First-principles data

At the r²SCAN level, MgCdInBi (Pmmm) shows an a-axis length of 4.343 angstrom, a lattice parameter b of 4.438 angstrom, a c of 5.280 angstrom, a theoretical density of 7.515 g/cc, a mean distance to the closest neighbouring atom of 3.105 angstrom and a minimum first-shell distance around Cd of 3.105 angstrom.

At the r2SCAN with HSE06 band edges level, Cd<sub>Ag</sub> in AgMoO<sub>2</sub>(PO<sub>4</sub>) (#14) (site 4e at 0.37 0.7 0.86) (remark: further charges may be stable) shows an E<sub>ZPL</sub> (hole capture, initial charge 0) of 2.29 eV, a reorganization energy for hole capture by the q = 0 defect of 0.65 eV, a luminescence band maximum for radiative capture of a hole by the defect with charge 0 of 1.64 eV and a full width at half maximum of the emission band at room temperature for hole capture at charge 0 of 0.60 eV.

At the r²SCAN level, the scandium palladium silicide Sc<sub>2</sub>Pd<sub>3</sub>Si<sub>2</sub> (#55) shows a Sc 3d orbital occupancy per atom of 1.8, an E<sub>F</sub>-referenced center of mass of the occupied Sc 3d partial DOS of -2.25 eV, a Pd 4d orbital occupancy per atom of 9.2, an E<sub>F</sub>-referenced center of mass of the occupied Pd 4d partial DOS of -3.91 eV, a Si 3p orbital occupancy per atom of 3.1 and an E<sub>F</sub>-referenced center of mass of the occupied Si 3p partial DOS of -3.67 eV.

According to MN15-L, the Ti-Cr compound TiCr<sub>2</sub> (#227) has a DOS near E<sub>F</sub> (about ±0.4 eV) of 0.590 states/eV per atom.

At the r2SCAN+rVV10 level, the rubidium sodium magnesium arsenide RbNaMg<sub>2</sub>As<sub>2</sub> (#99) shows a density of states effective mass for electrons of 0.17 mₑ, a conduction band effective density of states N<sub>c</sub> at room temperature of 1.8e+18 cm⁻³, an E<sub>CB2</sub> − E<sub>CB1</sub> of 1.13 eV, a hole effective mass of 0.79 mₑ, a m<sub>dh</sub>* of 3.4 mₑ and a N<sub>v</sub> at room temperature of 1.6e+20 cm⁻³.

At the PET-OMat-S (machine-learned potential) level, the niobium ruthenium silicide NbRu<sub>6</sub>Si<sub>5</sub> (#65) shows a formation energy per atom of -0.53 eV atom⁻¹.

At the r²SCAN level, the Ti-Ta-Pd compound TiTaPd (#129) shows an imaginary part of the dielectric constant due to interband transitions at 3 eV of 17 and an imaginary part of the dielectric constant due to interband transitions at 5 eV of 9.9.

At the TM level, the magnesium platinum silicide MgPtSi (#62) shows a formation energy per atom of -0.70 eV atom⁻¹.

At the r2SCAN+rVV10 level, bilayer AuTeI (remark: this method failed a lab check: normal stiffness) shows a normal interface stiffness (K<sub>nn</sub>) of 34.1 GPa/nm.

At the r²SCAN level, TaZn (P4/mmm) shows a formation energy per atom of -0.04 eV atom⁻¹.

According to r2SCAN+D3(BJ), hexaiododisilane (#148) has an effective mass of electrons of 1.02 mₑ.

According to r2SCAN+rVV10, YBiOS2 (P4/nmm) has a vibrational free energy at 50 K of 39 meV atom⁻¹, a vibrational free energy at 100 K of 35 meV atom⁻¹, a vibrational free energy at 200 K of 18 meV atom⁻¹, a vibrational free energy at 298 K of -10 meV atom⁻¹, a vibrational free energy at 600 K of -135 meV atom⁻¹ and a vibrational free energy at 1000 K of -360 meV atom⁻¹.

According to PBEsol, LiCu3 (Pm-3m) (+1.2% shear strain between [110] and [001]) (remark: without LO-TO splitting) has a highest optical phonon frequency at Γ of 442 cm-1.

At the PBE0 level, the (F<sub>O</sub>–La<sub>Zr</sub>) defect complex in zircon-type ZrSiO<sub>4</sub> (remark: F_O–La_Zr(-2) has rearranged away from the named sites; the host may rearrange around F_O–La_Zr(-2)) shows a (0/-2) thermodynamic transition level above the valence band edge of 6.10 eV.

According to r2SCAN + SOC, positive charge carriers (holes) in Sc<sub>2</sub>SeS<sub>2</sub> (#71) has a maximum S²σ/τ at room temperature for abs(S) ≥ 100 μV/K of 11 ×10¹⁰ W/(m K² s).

At the r²SCAN level, V<sub>Nb</sub><sup>0</sup> (next to 1 Al, 12 Fe and 3 Ta) in Ta-Nb-Fe-Al compound TaNb<sub>2</sub>Fe<sub>8</sub>Al (#156) (36-atom cell) shows a mean radial displacement of the defect's first coordination shell (positive outward) of -0.035 angstrom and a maximum host-atom displacement of 0.154 angstrom.